Computed values

Co$_{0.733}$Rh$_{0.267}$Al in Pm$\bar{3}$m, statistically disordered mixed crystal / DFT (r2SCAN) / mean sizes of spin moments in atomic spheres (Co): 0.68 μB / mean sizes of spin moments in atomic spheres (Rh): 0.07 μB
Y0.75La0.25CoO3 in Pnma, random alloy / r2SCAN+U / mean sizes of spin moments in atomic spheres (Co): 2.90 μB / mean sizes of spin moments in atomic spheres (O): 0.05 μB
Be$_{0.933}$V$_{0.067}$Se in F$\bar{4}$3m, statistically disordered mixed crystal / DFT (r2SCAN) / mean sizes of spin moments in atomic spheres (V): 2.32 μB
Ni$_{0.625}$Zn$_{0.375}$WO$_{4}$ in P2/c, statistically disordered mixed crystal / r2SCAN+U / mean sizes of spin moments in atomic spheres (Ni): 1.71 μB